DFT results

1. Bi2Cu2Sr (P21/m): r²SCAN+rVV10 PDOS(E_F) of strontium 4d orbitals per eV per atom of Sr 0.20, PDOS(E_F) of copper 3d orbitals per eV per atom of Cu 0.11, PDOS(E_F) of bismuth 6s orbitals per eV per atom of Bi 0.027, PDOS(E_F) of bismuth 6p orbitals per eV per atom of Bi 0.46
2. Rb4NaNi3F12 (Im-3m): r²SCAN+U PDOS(E_F) of nickel 3d orbitals per eV per atom of Ni 0.63, PDOS(E_F) of fluorine 2p orbitals per eV per atom of F 0.22
3. CuNiMn2Sb2 (R3m): r2SCAN meta-GGA PDOS(E_F) of manganese 3d orbitals per eV per atom of Mn 0.063, PDOS(E_F) of nickel 3d orbitals per eV per atom of Ni 0.14, PDOS(E_F) of copper 3d orbitals per eV per atom of Cu 0.035, PDOS(E_F) of antimony 5s orbitals per eV per atom of Sb 0.015, PDOS(E_F) of antimony 5p orbitals per eV per atom of Sb 0.25
4. Sr4Ba (R-3m): r2SCAN meta-GGA PDOS(E_F) of barium 5d orbitals per eV per atom of Ba 1.14, PDOS(E_F) of strontium 4d orbitals per eV per atom of Sr 0.84
5. Pd2ZrY (P4/mmm): r2SCAN meta-GGA PDOS(E_F) of yttrium 4d orbitals per eV per atom of Y 1.13, PDOS(E_F) of zirconium 4d orbitals per eV per atom of Zr 1.31, PDOS(E_F) of palladium 4d orbitals per eV per atom of Pd 0.25
6. NiCa2 (C2/m): r²SCAN+rVV10 PDOS(E_F) of calcium 3d orbitals per eV per atom of Ca 0.39, PDOS(E_F) of nickel 3d orbitals per eV per atom of Ni 0.31
7. Pt2IrMg7 (P3m1): r2SCAN meta-GGA PDOS(E_F) of iridium 5d orbitals per eV per atom of Ir 0.34, PDOS(E_F) of platinum 5d orbitals per eV per atom of Pt 0.11
8. SnAl2Pd5Ca2 (P4/mbm): r2SCAN meta-GGA PDOS(E_F) of calcium 3d orbitals per eV per atom of Ca 0.27, PDOS(E_F) of palladium 4d orbitals per eV per atom of Pd 0.20, PDOS(E_F) of aluminum 3p orbitals per eV per atom of Al 0.47, PDOS(E_F) of tin 5s orbitals per eV per atom of Sn 0.11, PDOS(E_F) of tin 5p orbitals per eV per atom of Sn 0.38